formula & symmetry & functional & result \\
\hline
InZrSe$_{2}$ & No. 12 & r²SCAN+rVV10 & Drude plasma energy ħΩ_p 3.92 eV; v$_{F}$,rms 5.61 ×10⁵ m/s; resistivity–mean free path product (ρλ) 18.6 ×10⁻¹⁶ Ω m²; minimum plasma energy ħω_p 1.86 eV; ħω_p (max) 4.88 eV; best-axis ρλ 12.5 ×10⁻¹⁶ Ω m² \\
Zr$_{2}$RuRh & No. 123 & r2SCAN & Drude plasma energy ħΩ_p 5.58 eV; v$_{F}$,rms 5.18 ×10⁵ m/s; resistivity–mean free path product (ρλ) 8.70 ×10⁻¹⁶ Ω m²; minimum plasma energy ħω_p 5.54 eV; ħω_p (max) 5.66 eV; best-axis ρλ 8.43 ×10⁻¹⁶ Ω m² \\
LiPu$_{4}$F$_{10}$ & No. 2 & r²SCAN+U & Drude plasma energy ħΩ_p 0.55 eV; v$_{F}$,rms 0.45 ×10⁵ m/s; resistivity–mean free path product (ρλ) 93.7 ×10⁻¹⁶ Ω m²; minimum plasma energy ħω_p 0.49 eV; ħω_p (max) 0.63 eV; best-axis ρλ 65.5 ×10⁻¹⁶ Ω m² \\
AuTi$_{2}$S$_{4}$ & No. 227 & r2SCAN & Drude plasma energy ħΩ_p 1.98 eV; v$_{F}$,rms 2.74 ×10⁵ m/s; resistivity–mean free path product (ρλ) 35.9 ×10⁻¹⁶ Ω m²; degree of transport spin polarisation 64 % \\
Fe$_{2}$As$_{3}$ & No. 167 & r2SCAN & Drude plasma energy ħΩ_p 0.98 eV; v$_{F}$,rms 2.30 ×10⁵ m/s; resistivity–mean free path product (ρλ) 137 ×10⁻¹⁶ Ω m²; minimum plasma energy ħω_p 0.88 eV; ħω_p (max) 1.16 eV; best-axis ρλ 118 ×10⁻¹⁶ Ω m² \\
Rh$_{2}$AgZn$_{9}$ & No. 123 & r2SCAN & Drude plasma energy ħΩ_p 5.90 eV; v$_{F}$,rms 8.19 ×10⁵ m/s; resistivity–mean free path product (ρλ) 12.1 ×10⁻¹⁶ Ω m²; minimum plasma energy ħω_p 4.42 eV; ħω_p (max) 6.52 eV; best-axis ρλ 10.0 ×10⁻¹⁶ Ω m² \\
La$_{2}$GeSe & No. 15 & r²SCAN+rVV10 & Drude plasma energy ħΩ_p 1.16 eV; v$_{F}$,rms 2.95 ×10⁵ m/s; resistivity–mean free path product (ρλ) 117 ×10⁻¹⁶ Ω m²; minimum plasma energy ħω_p 1.02 eV; ħω_p (max) 1.26 eV; best-axis ρλ 99.3 ×10⁻¹⁶ Ω m² \\
Nb6Mo5Pt & Immm & r2SCAN & Drude plasma energy ħΩ_p 4.55 eV; v$_{F}$,rms 5.32 ×10⁵ m/s; resistivity–mean free path product (ρλ) 13.8 ×10⁻¹⁶ Ω m²; minimum plasma energy ħω_p 4.17 eV; ħω_p (max) 5.03 eV; best-axis ρλ 11.9 ×10⁻¹⁶ Ω m² \\
Y$_{2}$Ni$_{4}$SnGe$_{3}$ & No. 115 & r2SCAN & Drude plasma energy ħΩ_p 4.87 eV; v$_{F}$,rms 5.22 ×10⁵ m/s; resistivity–mean free path product (ρλ) 11.5 ×10⁻¹⁶ Ω m²; minimum plasma energy ħω_p 4.57 eV; ħω_p (max) 5.01 eV; best-axis ρλ 10.4 ×10⁻¹⁶ Ω m² \\
YPd$_{2}$In$_{3}$ & No. 71 & r2SCAN & Drude plasma energy ħΩ_p 4.41 eV; v$_{F}$,rms 5.86 ×10⁵ m/s; resistivity–mean free path product (ρλ) 16.1 ×10⁻¹⁶ Ω m²; minimum plasma energy ħω_p 3.40 eV; ħω_p (max) 5.70 eV; best-axis ρλ 9.80 ×10⁻¹⁶ Ω m² \\
ZrPd$_{4}$Au$_{7}$ & No. 2 & r2SCAN & Drude plasma energy ħΩ_p 4.09 eV; v$_{F}$,rms 5.46 ×10⁵ m/s; resistivity–mean free path product (ρλ) 17.4 ×10⁻¹⁶ Ω m²; minimum plasma energy ħω_p 3.73 eV; ħω_p (max) 4.59 eV; best-axis ρλ 14.1 ×10⁻¹⁶ Ω m² \\
La$_{2}$Ni$_{3}$IrSn$_{4}$ & No. 115 & r2SCAN & Drude plasma energy ħΩ_p 3.84 eV; v$_{F}$,rms 4.70 ×10⁵ m/s; resistivity–mean free path product (ρλ) 16.6 ×10⁻¹⁶ Ω m²; minimum plasma energy ħω_p 3.16 eV; ħω_p (max) 4.14 eV; best-axis ρλ 14.4 ×10⁻¹⁶ Ω m² \\